Computed values

DFT-PBEsol run on Tl2TeI6 in P21/c finished: unit cell volume (18 atoms) = 701.3 Å³
DFT (LDA) run on Ga3AlB2AsSb5 in Cm finished: volume of the unit cell = 557.4 Å³, number of formula units Z = 2, volume per atom = 23.22 Å³
DFT-r2SCAN run on Mn4AuAlC2 in P-6m2 finished: volume of the conventional unit cell = 94.40 Å³, number of formula units Z = 1
r²SCAN+U+rVV10 run on TiMoBr2Cl4 in P2/c finished: unit-cell volume (Z = 2) = 415.7 Å³